Calculated properties

| crystal | space group | case | method | remark | result |
|---|---|---|---|---|---|
| Cs₃AgCa₂Cl₉ | P3̄m1 | - | r2SCAN+rVV10 | - | average Bader charge of Cs 0.88 e; average Bader charge of Ag 0.89 e; average Bader charge of Ca 1.58 e; average Bader charge of Cl -0.74 e |
| CaNb₂O₆ | C2/m | - | DFT-r2SCAN | - | computed E_gap 4.2 eV |
| Ce₄Pa₃UN₈ | R3̄m | - | DFT-r2SCAN | - | average Bader charge of Ce 1.43 e; average Bader charge of Pa 2.11 e; average Bader charge of U 2.03 e; average Bader charge of N -1.76 e |
| YTaCo₂ | P4/mmm | - | DFT-r2SCAN | - | average Bader charge of Y 1.42 e; average Bader charge of Ta 0.96 e; average Bader charge of Co -1.19 e |
| Ni₂MoSe₅ | C2/m | - | r2SCAN+rVV10 | - | magnetization M 0.0 μB per atom |
| filled skutterudite SrFe₄As₁₂ | - | - | DFT-r2SCAN | - | density 6.92 g/cm^3 |
| BaMg₃Sn₂ | C2/m | - | DFT-HSE06 | - | computed E_g^SOC 0.00 eV |
| CsCl-type PrHg(100)/cubic TiN(100) | - | - | r2SCAN+rVV10 | - | work of interfacial separation 1.71 J m⁻²; minimum distance across the interface d_min 2.53 Å; contact potential 0.40 eV |
| GaB₄As₄Sb | Imm2 | - | DFT-r2SCAN | - | electron band mass 0.32 mₑ |
| Al4BSb5 | Imm2 | - | r2SCAN+rVV10 | - | formation energy 0.0 eV per atom |
| I4/mmm Bi2O2Se(103) on Fm-3m GeTe(110) | - | - | r2SCAN+rVV10 | - | work of interfacial separation 0.556 J m⁻²; minimum distance across the interface d_min 1.92 Å |
| Ni₂AuZn₃ | P4/mmm | - | DFT-PBEsol | - | lowest ω_opt(Γ) (< 0 if imaginary) 53.67 cm⁻¹ |
| mazorite (Ba₃(PO₄)₂) | - | Eu(Ba), on the 3a site, fractional coordinates 0, 0, 0 | r2SCAN with HSE06 band edges | - | photoluminescence linewidth at room temperature for recombination of a conduction-band electron with the defect in charge state +1 0.65 eV |
| MgAl₂TiO₆ | R3 | Nb(Ti) | DFT-HSE06 | - | (1+/0) CTL above the VBM 4.20 eV; (1+/0) CTL below the CBM 1.04 eV |
| FeCo8 | I4/mmm | - | PBEsol+DMFT at 600 K with a fixed double counting | - | share of the density of states projected onto magnetic ions at the poorer gap edge in dynamical mean-field theory (0 if there is no gap or a wide band sets it) 0.00 % |
| Y₂RhIrAl₄ | Amm2 | - | DFT-r2SCAN | - | volume per atom 19 Å^3/atom |
| Hf₄MnFe₃ | P4/mmm | P = 4 GPa | PBEsol+DMFT | - | largest lasting magnetic moment of any d shell in the paramagnetic regime 0.540 μ_B; largest instantaneous d-shell magnetic moment 1.906 μ_B; ratio of the quasiparticle effective mass to the band mass 1.450 |
| ThTa₂O₇ | C2/m | - | DFT-r2SCAN | - | principal EFG component V_zz at the Th site 38.3 ×10²¹ V/m²; asymmetry parameter η of the Th EFG tensor 0.64; abs(C_Q) for Th 2880 MHz; maximum thorium nuclear quadrupole resonance (NQR) frequency 808 MHz |
| CsAlAsH | P3m1 | +2.4% biaxial strain parallel to (0001) | DFT-HSE06 | - | volume per atom 26 Å^3/atom |
| monolayer Bi₂Te₃/TiN(110) interface | - | - | r2SCAN+rVV10 | - | unrelaxed separation energy per unit area 1.359 J m⁻²; vertical distance between the monolayer and the surface 2.518 Å; contact work function 3.103 eV; sheet-induced vacuum level shift 1.136 eV |
| MnRhO4 | Cmmm | - | r2SCAN+U | - | bare intraband plasma frequency ħω_p 1.55 eV; smallest principal value of unscreened ħω_p 1.20 eV; lowest plasmon energy 0.96 eV; width of the transparency window above the plasmon 0.00 eV; solar absorptivity of the opaque material 66 %; VLT (10 nm film) 42 % |
| Cs₂BaCd₂Se₄ | C2/m | Cl(Se) (3-fold site), sublattice concentration 1/12 | r2SCAN+D4 | doubtful: it includes the strain energy of another functional's geometry | ΔE_sub 0.2 eV |
| In₅GaSb₆ | P4̄m2 | - | PET-MAD-S 1.6 (machine-learned potential) | - | Voigt–Reuss–Hill shear modulus 22.79 GPa; modulus of elasticity (Hill average) 58.30 GPa; C11 78.84 GPa; C12 18.38 GPa; C13 34.37 GPa; C33 63.61 GPa |
| BaCu₂MnCl₈ | C2/m | - | r2SCAN+U+rVV10 | - | electron DOS effective mass 1.3 mₑ; effective density of states in the conduction band at room temperature 3.6e+19 cm^-3; separation between the lowest conduction band and the next one of the same spin 0.22 eV; energy separation to the opposite-spin conduction band minimum 3.78 eV; effective hole mass 1.5 mₑ; hole density-of-states effective mass 2.4 mₑ |